the Ag2ZrTe3(100) surface (C2/m, No. 12) (terminated by Ag over Te) was studied in r2SCAN+rVV10, where its displacement of surface silver atoms away from the middle of the slab equals -0.30 Å.